Boltzmann transport with scattering in proportion to the density of states (r2SCAN's bands fitted to HSE06's, with spin-orbit coupling) predicts that Bi2IBr [C2/m, No. 12] (temperature: 600, bands: hse06, doping: 20) has an n-type Seebeck coefficient S (n = 10²⁰ cm⁻³, T = 600 K, scattering rate ∝ DOS) of -8 uV/K and a Seebeck coefficient at 600 K and a hole concentration of 10²⁰ cm⁻³ (scattering rate proportional to the DOS) of 0 uV/K.
scattering in proportion to the density of states in r2SCAN with spin-orbit coupling gives β-CdUO4 (temperature: 600, doping: 20) an n-type Seebeck coefficient S (n = 10²⁰ cm⁻³, T = 600 K, scattering rate ∝ DOS) of -411 uV/K and a Seebeck coefficient at 600 K and a hole concentration of 10²⁰ cm⁻³ (scattering rate proportional to the DOS) of 414 uV/K.
Boltzmann transport with scattering in proportion to the density of states (r2SCAN's bands fitted to HSE06's, with spin-orbit coupling) predicts that KYTe2 [R-3m, No. 166] (temperature: 600, bands: hse06, doping: 20) has an n-type Seebeck coefficient S (n = 10²⁰ cm⁻³, T = 600 K, scattering rate ∝ DOS) of -182 uV/K and a Seebeck coefficient at 600 K and a hole concentration of 10²⁰ cm⁻³ (scattering rate proportional to the DOS) of 70 uV/K.
Boltzmann transport with scattering in proportion to the density of states (r2SCAN's bands fitted to HSE06's, with spin-orbit coupling) predicts that BiTeI [Pnma, No. 62] (temperature: 600, bands: hse06, doping: 20) has an n-type Seebeck coefficient S (n = 10²⁰ cm⁻³, T = 600 K, scattering rate ∝ DOS) of -147 uV/K and a Seebeck coefficient at 600 K and a hole concentration of 10²⁰ cm⁻³ (scattering rate proportional to the DOS) of 183 uV/K.